First-principles data

Zn4Cu8Y (I4/mmm) by r2SCAN → energy above hull (E_hull) 43 meV/atom, cohesive energy per atom 3.31 eV/atom, N(EF) 0.33 per eV per atom, γ_bare 10.3 mJ/(mol K²), crystal density 8.10 g/cc